DFT results

With r²SCAN, we obtain for ZrCo3Ge2Si2 [#6] a unit-cell volume of 109.3 Å³ and a number of formula units Z of 1.

With r²SCAN, we obtain for AlSiO2N [#9] a unit-cell volume (Z = 4) of 170.2 Å³ and a volume per atom of 8.510 Å³.

Calculations on Zn7SnGe8O24 [Pm] with r²SCANh yield a unit-cell volume of 378.0 Å³ and a number of atoms in the cell of 40.

With HSE06, we obtain for HfNb2Au9 [#164] a unit-cell volume of 216.7 Å³, a number of formula units Z of 1 and a volume per atom of 18.05 Å³.

Calculations on InGaAl2N4 [#12] with HSE06 yield a unit-cell volume (16 atoms) of 153.7 Å³ and a volume per atom of 9.609 Å³.

Calculations on RuPdNi2Si2 [#99] with MACE-MPA-0 (machine-learned potential) yield a unit-cell volume of 74.29 Å³, a number of formula units Z of 1 and a volume per atom of 12.38 Å³.

Calculations on Ba6Pt5Te11 [#12] with r²SCAN yield a unit-cell volume of 3019 Å³ and a number of atoms in the cell of 88.

Calculations on Sb2S3 (antimony sulfide) [#62] with CHGNet 0.3.0+D3(BJ) (machine-learned potential) yield a unit-cell volume (20 atoms) of 433.7 Å³.

Calculations on YRh2P2 [P4/nmm] with PBEsol yield a unit-cell volume (Z = 2) of 155.5 Å³.

Calculations on Ag8Zr [#139] with vdW-DF-cx yield a unit-cell volume (18 atoms) of 315.4 Å³.

Calculations on WSSe [#187] with LDA yield a unit-cell volume (Z = 2) of 109.7 Å³ and a volume per atom of 18.29 Å³.

Calculations on Sr3Sn2 [#127] with r²SCAN yield a unit-cell volume (Z = 2) of 373.1 Å³ and a volume per atom of 37.31 Å³.